Simulation summary

WMn2P12 in C2/c
functional: r²SCAN
unit cell volume (60 atoms): 867.0 Å³

As1 Bi3 S6 in P21/m, no. 11
functional: r2SCAN+rVV10
unit cell volume (Z = 2): 514.2 Å³

MgZnAsCl in P3m1
functional: PBE+D3(BJ)
unit cell volume: 96.20 Å³
number of formula units Z: 1

Hf3 Ir2 Si3 in Cmcm, no. 63
functional: r²SCAN
volume of the conventional unit cell (32 atoms): 518.1 Å³
volume per atom: 16.19 Å³

ZrMoW2Te8 in Pm
functional: rVV10
volume of the unit cell: 327.9 Å³
number of formula units Z: 1
volume per atom: 27.33 Å³

BSi2P in I-42d
functional: r2SCAN+D4
volume of the unit cell (Z = 4): 241.0 Å³

Ag1 Cu2 La8 in C2/m, no. 12
functional: GGA-PBEsol
volume of the unit cell (Z = 2): 629.2 Å³

Ag2 Cu2 La13 Mn2 in Immm, no. 71
functional: r²SCAN
cell volume: 1205 Å³
number of formula units Z: 2

cubic Li3Sb
functional: SevenNet-l3i5+D3(BJ) (machine-learned potential)
unit-cell volume (16 atoms): 259.8 Å³
volume per atom: 16.24 Å³

Li1 Mn5 O10 in Cm, no. 8
functional: r2SCAN+U
volume of the unit cell (Z = 2): 377.9 Å³
volume per atom: 11.81 Å³

O8 Si2 Ta1 Y1 in I-4m2, no. 119
functional: SG4
volume of the conventional unit cell (Z = 2): 263.6 Å³

Y5ScSe3S3 in Cm
functional: GGA-PBEsol
unit cell volume: 511.3 Å³
number of atoms in the cell: 24
volume per atom: 21.30 Å³